Calculated properties

## rhombohedral Zr₆C₅As₂ (space group R-3m)
DFT (r2SCAN) results
enthalpy of formation: -0.89 eV per atom

## PbGa2Cl2F6 (space group P-3m1)
hybrid DFT (HSE06) results
calculated energy gap: 6.20 eV

## orthorhombic Ca₂GaSbN₄ (space group Pmn2₁)
hybrid DFT (HSE06) results
enthalpy of formation: -0.43 eV per atom

## monoclinic Sr₂Bi₂O₂Se₃ (space group C2/m), (001) facet, a half-occupied layer of Se termination above Bi, from the bulk band edges
hybrid DFT (HSE06) results
E_vac − E_CBM: 3.23 eV

## rhombohedral RbK₂LaF₆ (space group R3)
hybrid DFT (HSE06) results
calculated energy gap: 8.14 eV

## MnPdAu2 (space group P4/mmm)
r2SCAN + SOC results
orbital magnetic moment of palladium with spins along c: 0.014 Bohr magnetons
orbital magnetic moment of gold with spins along c: 0.019 Bohr magnetons
orbital magnetic moment of gold with spins along the a axis: 0.028 Bohr magnetons

## tetragonal Ni₂Rh₄Sn₂B (space group I4/mmm)
DFT (r2SCAN) results
maximum ρλ over the transport axes: 23.7 ×10⁻¹⁶ Ω m²
spin polarization of the current: -14 %

## tetragonal Pt₅Ag₂Zn (space group I4/mmm)
DFT (r2SCAN) results
interband part of Im ε(ω) at a photon energy of 0.5 eV: 96
interband part of Im ε(ω) at a photon energy of 0.75 eV: 76
interband part of Im ε(ω) at a photon energy of 1 eV: 57
interband part of Im ε(ω) at a photon energy of 1.25 eV: 52
interband part of Im ε(ω) at a photon energy of 1.5 eV: 39
interband part of Im ε(ω) at a photon energy of 2 eV: 24

## orthorhombic Hg₂CdTe₂Se (space group Cmc2₁)
HSE06 + SOC results
intrinsic thermopower at 300 K: -362 μV K⁻¹
intrinsic thermopower at 600 K: -194 μV K⁻¹
intrinsic thermopower at 900 K: -144 μV K⁻¹

## triclinic Fe₄Sb₅Te₃ (space group P1)
DFT (r2SCAN) results
net magnetic moment μ: 0.01 μ_B/atom

## ScSbSe3, sheet
hybrid DFT (HSE06) results
calculated E_g (direct): 1.871 eV

## GdRuO4 (space group P-1)
DFT (r2SCAN) results
√⟨u²⟩ per Cartesian component for Gd at 0 K: 0.032 Å
√⟨u²⟩ per Cartesian component for Ru at 0 K: 0.030 Å
√⟨u²⟩ per Cartesian component for O at 0 K: 0.056 Å

## monoclinic Sc₆InAs₂Se₃ (space group C2/m)
DFT (r2SCAN) results
Sc 3d contribution to N(E_F) in states per eV per Sc atom: 0.52
In 5s contribution to N(E_F) in states per eV per In atom: 0.004
In 5p contribution to N(E_F) in states per eV per In atom: 0.37
As 4s contribution to N(E_F) in states per eV per As atom: 0.003
As 4p contribution to N(E_F) in states per eV per As atom: 0.056
Se 4p contribution to N(E_F) in states per eV per Se atom: 0.060

## monoclinic MgInF₅ (space group C2/c)
r2SCAN+rVV10 results
bulk elastic modulus: 95 GPa

## trigonal La₉Ru₂Ir₄ (space group P-3c1)
DFT (r2SCAN) results
average QTAIM charge of La: 1.20 e
average QTAIM charge of Ru: -1.70 e
average QTAIM charge of Ir: -1.86 e

## monoclinic Cs₂RbRuO₄ (space group C2)
DFT (r2SCAN) results
energy above hull (E_hull): 39 meV/atom
cohesive energy E_c: 3.88 eV per atom
density: 4.67 g/cm³

## rhombohedral HgIn₄As₄Se (space group R3m)
vdW-DF2 results
calculated energy gap: 0.00 eV

## In3Ga4P4As3 (space group R3m)
hybrid DFT (HSE06) results
enthalpy of formation: -0.37 eV per atom

## Ag3RuCl6 (space group P-31c)
r2SCAN+rVV10 results
calculated energy gap: 0.41 eV

## orthorhombic BaLa₂Te₄ (space group Cmcm), (100) facet, BaLa₂Te₄ termination above BaLa₂Te₄, from the bulk band edges
r2SCAN+rVV10 results
surface IP: 5.35 eV

## cubic ThMgNi₄ (space group F-43m)
DFT (r2SCAN) results
net magnetic moment μ: 0.00 μ_B/atom

## monoclinic Ag₂Au₂SnGeO₄ (space group C2), superlattice with 1/1 periodicity
DFT (r2SCAN) results
remark: doubtful
directional harmonic mean hole mass ⟨1/m_h*⟩⁻¹: 0.466 m0

## orthorhombic CsSr₄YAs₄ (space group Pmc2₁)
DFT (r2SCAN) results
density: 4.17 g/cm³
ΔE vs. competing phases: 158 meV/atom
cohesive energy E_c: 3.53 eV per atom

## tetragonal DyBi₂O₄I (space group P4/mmm), holes
r2SCAN + SOC results
largest ratio of power factor to scattering time at 300 K: 18 ×10¹⁰ W/(m K² s)
largest ratio of power factor to scattering time at 600 K: 34 ×10¹⁰ W/(m K² s)
largest ratio of power factor to scattering time at 900 K: 50 ×10¹⁰ W/(m K² s)